La6Pt2Se3S (space group C2/m) by r2SCAN+rVV10 → unscreened free-carrier plasma energy ħω_p 1.87 eV, smallest principal value of unscreened ħω_p 1.50 eV, lowest plasmon energy 11.74 eV, solar absorptance of an opaque sample 59 %, daylight transmittance of a 10 nm film 72 %, energy width ΔE of the hyperbolic window 0.00 eV
Sr4MnRuO8 (space group P4/mmm) by r2SCAN+U → Mn-site Vzz 1.94 ×10²¹ V/m², η of the EFG at Mn 0.35, Mn quadrupolar coupling constant CQ (absolute value) 15.5 MHz, frequency of the uppermost Mn NQR line 4.54 MHz, Ru-site Vzz 7.35 ×10²¹ V/m², η of the EFG at Ru 0.69